Calculated properties

| crystal | symmetry | functional | remark | result |
|---|---|---|---|---|
| RhLa6Ge2S14 | P1 | r2SCAN shifted to the HSE06 gap | - | calculated onset energy in excess of the band gap E_g 0.77 eV; E_onset (direct absorption, α = 10/μm) 3.33 eV; α at 589 nm (direct transitions only) 0.34 per μm; limiting efficiency of a 0.5-micrometre-thick solar cell based on the direct absorption spectrum 13.9 % |
| Yb2Ti(BO3)2 | C2/m | r2SCAN+U shifted to the HSE06 gap | - | calculated onset energy in excess of the band gap E_g 0.16 eV; E_onset (direct absorption, α = 10/μm) 2.25 eV; α at 589 nm (direct transitions only) 4.1 per μm; limiting efficiency of a 0.5-micrometre-thick solar cell based on the direct absorption spectrum 21.0 % |
| delafossite CuCoO2 | R-3m | r2SCAN+U shifted to the HSE06 gap | - | calculated onset energy in excess of the band gap E_g 0.79 eV; E_onset (direct absorption, α = 10/μm) 3.22 eV; α at 589 nm (direct transitions only) 0.00 per μm; limiting efficiency of a 0.5-micrometre-thick solar cell based on the direct absorption spectrum 2.0 % |
| Ca2InRuO6 | C2/m | r2SCAN shifted to the HSE06 gap | - | calculated onset energy in excess of the band gap E_g 0.17 eV; E_onset (direct absorption, α = 10/μm) 2.98 eV; α at 589 nm (direct transitions only) 0.00 per μm; limiting efficiency of a 0.5-micrometre-thick solar cell based on the direct absorption spectrum 9.4 % |
| RhMgCa2O6 | C2/m | r2SCAN shifted to the HSE06 gap | - | calculated onset energy in excess of the band gap E_g 0.13 eV; E_onset (direct absorption, α = 10/μm) 1.66 eV; α at 589 nm (direct transitions only) 58 per μm; limiting efficiency of a 0.5-micrometre-thick solar cell based on the direct absorption spectrum 30.0 % |
| WURbO6 | Imma | r2SCAN+U shifted to the HSE06 gap | - | calculated onset energy in excess of the band gap E_g 1.57 eV; E_onset (direct absorption, α = 10/μm) 4.26 eV; α at 589 nm (direct transitions only) 0.00 per μm; limiting efficiency of a 0.5-micrometre-thick solar cell based on the direct absorption spectrum 0.4 % |
| PdZnBi2O6 | R3 | r2SCAN shifted to the HSE06 gap | - | calculated onset energy in excess of the band gap E_g 0.19 eV; E_onset (direct absorption, α = 10/μm) 2.46 eV; α at 589 nm (direct transitions only) 1.8 per μm; limiting efficiency of a 0.5-micrometre-thick solar cell based on the direct absorption spectrum 20.2 % |
| U3CdCs2S8 | R3m | r2SCAN+rVV10 shifted to the HSE06 gap | - | calculated onset energy in excess of the band gap E_g 0.07 eV; E_onset (direct absorption, α = 10/μm) 2.34 eV; α at 589 nm (direct transitions only) 0.00 per μm; limiting efficiency of a 0.5-micrometre-thick solar cell based on the direct absorption spectrum 17.5 % |
| KIBr | I4/mmm | r2SCAN shifted to the HSE06 gap with spin–orbit coupling | - | calculated onset energy in excess of the band gap E_g 0.38 eV; E_onset (direct absorption, α = 10/μm) 2.99 eV; α at 589 nm (direct transitions only) 0.00 per μm; limiting efficiency of a 0.5-micrometre-thick solar cell based on the direct absorption spectrum 7.1 % |
| VIn2ScO6 | R3 | r2SCAN+U shifted to the HSE06 gap | - | calculated onset energy in excess of the band gap E_g 0.37 eV; E_onset (direct absorption, α = 10/μm) 4.91 eV; α at 589 nm (direct transitions only) 0.00 per μm; limiting efficiency of a 0.5-micrometre-thick solar cell based on the direct absorption spectrum 4.1 % |
| PaEr2Cs2S6 | C2/m | r2SCAN+rVV10 shifted to the HSE06 gap | 4f levels left out | calculated onset energy in excess of the band gap E_g 0.03 eV; E_onset (direct absorption, α = 10/μm) 4.70 eV; α at 589 nm (direct transitions only) 3.7 per μm; limiting efficiency of a 0.5-micrometre-thick solar cell based on the direct absorption spectrum 18.5 % |
| BaTl2I4 | Cmmm | r2SCAN shifted to the HSE06 gap with spin–orbit coupling | - | calculated onset energy in excess of the band gap E_g 0.28 eV; E_onset (direct absorption, α = 10/μm) 3.17 eV; α at 589 nm (direct transitions only) 0.00 per μm; limiting efficiency of a 0.5-micrometre-thick solar cell based on the direct absorption spectrum 11.8 % |
| AgGdBaSeS2 | Cmcm | r2SCAN+rVV10 shifted to the HSE06 gap | - | calculated onset energy in excess of the band gap E_g 0.64 eV; E_onset (direct absorption, α = 10/μm) 3.53 eV; α at 589 nm (direct transitions only) 0.00 per μm; limiting efficiency of a 0.5-micrometre-thick solar cell based on the direct absorption spectrum 6.4 % |
| PuSrLi2Cl8 | P2/m | r2SCAN+rVV10 shifted to the HSE06 gap | - | calculated onset energy in excess of the band gap E_g 0.05 eV; E_onset (direct absorption, α = 10/μm) 4.46 eV; α at 589 nm (direct transitions only) 0.00 per μm; limiting efficiency of a 0.5-micrometre-thick solar cell based on the direct absorption spectrum 10.1 % |
| HgIn2UI6 | P1 | r2SCAN+U shifted to the HSE06 gap | - | calculated onset energy in excess of the band gap E_g 0.07 eV; E_onset (direct absorption, α = 10/μm) 3.64 eV; α at 589 nm (direct transitions only) 2.3 per μm; limiting efficiency of a 0.5-micrometre-thick solar cell based on the direct absorption spectrum 24.2 % |
| RuAs3O9 | P-1 | r2SCAN shifted to the HSE06 gap | - | calculated onset energy in excess of the band gap E_g 0.15 eV; E_onset (direct absorption, α = 10/μm) 3.62 eV; α at 589 nm (direct transitions only) 0.00 per μm; limiting efficiency of a 0.5-micrometre-thick solar cell based on the direct absorption spectrum 5.0 % |
| Cu2NiTi3P6O24 | P1 | r2SCAN+U shifted to the HSE06 gap | - | calculated onset energy in excess of the band gap E_g 0.28 eV; E_onset (direct absorption, α = 10/μm) 4.99 eV; α at 589 nm (direct transitions only) 0.00 per μm; limiting efficiency of a 0.5-micrometre-thick solar cell based on the direct absorption spectrum 6.7 % |
| Rb2TeI2Br4 | I4/m | r2SCAN+rVV10 shifted to the HSE06 gap | - | calculated onset energy in excess of the band gap E_g 0.42 eV; E_onset (direct absorption, α = 10/μm) 2.70 eV; α at 589 nm (direct transitions only) 0.00 per μm; limiting efficiency of a 0.5-micrometre-thick solar cell based on the direct absorption spectrum 8.1 % |
| Ba3SeF3 | R-3 | r2SCAN+rVV10 shifted to the HSE06 gap | - | calculated onset energy in excess of the band gap E_g 0.10 eV; E_onset (direct absorption, α = 10/μm) 1.22 eV; α at 589 nm (direct transitions only) 25 per μm; limiting efficiency of a 0.5-micrometre-thick solar cell based on the direct absorption spectrum 28.3 % |
| Re2SCl12 | P21/m | r2SCAN+rVV10 shifted to the HSE06 gap | - | calculated onset energy in excess of the band gap E_g 0.04 eV; E_onset (direct absorption, α = 10/μm) 2.95 eV; α at 589 nm (direct transitions only) 0.00 per μm; limiting efficiency of a 0.5-micrometre-thick solar cell based on the direct absorption spectrum 9.6 % |
| AgPuBr5 | C2/c | r2SCAN+rVV10 shifted to the HSE06 gap | - | calculated onset energy in excess of the band gap E_g 0.03 eV; E_onset (direct absorption, α = 10/μm) 1.75 eV; α at 589 nm (direct transitions only) 6.4 per μm; limiting efficiency of a 0.5-micrometre-thick solar cell based on the direct absorption spectrum 31.8 % |
| CrHg2Rb2Br4 | I4/mmm | r2SCAN+rVV10 shifted to the HSE06 gap | - | calculated onset energy in excess of the band gap E_g 0.16 eV; E_onset (direct absorption, α = 10/μm) 2.14 eV; limiting efficiency of a 0.5-micrometre-thick solar cell based on the direct absorption spectrum 18.7 % |
| Ti2NpBa3O9 | P-3m1 | r2SCAN shifted to the HSE06 gap | - | calculated onset energy in excess of the band gap E_g 0.02 eV; E_onset (direct absorption, α = 10/μm) 2.62 eV; α at 589 nm (direct transitions only) 0.00 per μm; limiting efficiency of a 0.5-micrometre-thick solar cell based on the direct absorption spectrum 12.4 % |
| Rb3ZrSe3 | C2/m | r2SCAN+rVV10 shifted to the HSE06 gap | - | calculated onset energy in excess of the band gap E_g 0.38 eV; E_onset (direct absorption, α = 10/μm) 3.23 eV; α at 589 nm (direct transitions only) 3.8 per μm; limiting efficiency of a 0.5-micrometre-thick solar cell based on the direct absorption spectrum 22.3 % |
| Cs2Ag2HgCl6 | R-3m | r2SCAN+rVV10 shifted to the HSE06 gap | - | calculated onset energy in excess of the band gap E_g 0.33 eV; E_onset (direct absorption, α = 10/μm) 3.87 eV; α at 589 nm (direct transitions only) 0.00 per μm; limiting efficiency of a 0.5-micrometre-thick solar cell based on the direct absorption spectrum 10.3 % |
| AlBe2LiTe4 | I-42m | r2SCAN shifted to the HSE06 gap with spin–orbit coupling | - | calculated onset energy in excess of the band gap E_g 0.77 eV; E_onset (direct absorption, α = 10/μm) 3.71 eV; α at 589 nm (direct transitions only) 0.00 per μm; limiting efficiency of a 0.5-micrometre-thick solar cell based on the direct absorption spectrum 2.5 % |
| BaSbS2F | P-1 | r2SCAN+rVV10 shifted to the HSE06 gap | - | calculated onset energy in excess of the band gap E_g 0.19 eV; E_onset (direct absorption, α = 10/μm) 2.90 eV; α at 589 nm (direct transitions only) 0.00 per μm; limiting efficiency of a 0.5-micrometre-thick solar cell based on the direct absorption spectrum 8.9 % |
| ReYSr2O6 | P21/c | r2SCAN shifted to the HSE06 gap | - | calculated onset energy in excess of the band gap E_g 0.17 eV; E_onset (direct absorption, α = 10/μm) 1.60 eV; α at 589 nm (direct transitions only) 1.5 per μm; limiting efficiency of a 0.5-micrometre-thick solar cell based on the direct absorption spectrum 25.5 % |
| SnMgNaCl6 | P-31c | r2SCAN+rVV10 shifted to the HSE06 gap | - | calculated onset energy in excess of the band gap E_g 2.57 eV; E_onset (direct absorption, α = 10/μm) 4.21 eV; α at 589 nm (direct transitions only) 0.00 per μm; limiting efficiency of a 0.5-micrometre-thick solar cell based on the direct absorption spectrum 0.3 % |
| Ag3FrF6 | P1 | r2SCAN shifted to the HSE06 gap | - | calculated onset energy in excess of the band gap E_g 0.01 eV; E_onset (direct absorption, α = 10/μm) 2.40 eV; α at 589 nm (direct transitions only) 0.00 per μm; limiting efficiency of a 0.5-micrometre-thick solar cell based on the direct absorption spectrum 17.6 % |
| Sr5Mo2P7 | P-1 | r2SCAN+rVV10 shifted to the HSE06 gap | - | calculated onset energy in excess of the band gap E_g 0.08 eV; E_onset (direct absorption, α = 10/μm) 1.44 eV; α at 589 nm (direct transitions only) 36 per μm; limiting efficiency of a 0.5-micrometre-thick solar cell based on the direct absorption spectrum 28.9 % |
| Mn2NiTl2O6 | R-3 | r2SCAN+U+rVV10 shifted to the HSE06 gap | - | calculated onset energy in excess of the band gap E_g 0.90 eV; E_onset (direct absorption, α = 10/μm) 3.00 eV; α at 589 nm (direct transitions only) 0.00 per μm; limiting efficiency of a 0.5-micrometre-thick solar cell based on the direct absorption spectrum 8.1 % |